Simulation summary

We ran r²SCAN + SOC on electrons in the conduction band of rutile-type CaCl₂ and found that its Seebeck coefficient at 600 K (doping 1e+18 per cm³) is -601 μV/K, its Seebeck coefficient at 600 K (doping 1e+19 per cm³) is -405 μV/K, its Seebeck coefficient at 600 K (doping 1e+20 per cm³) is -222 μV/K and its Seebeck coefficient at 600 K (doping 1e+21 per cm³) is -122 μV/K. We ran HSE06 + SOC on holes in KSeO2F (P21/m) and found that its Seebeck coefficient at 600 K (doping 1e+18 per cm³) is 773 μV/K, its Seebeck coefficient at 600 K (doping 1e+19 per cm³) is 574 μV/K, its Seebeck coefficient at 600 K (doping 1e+20 per cm³) is 376 μV/K and its Seebeck coefficient at 600 K (doping 1e+21 per cm³) is 184 μV/K.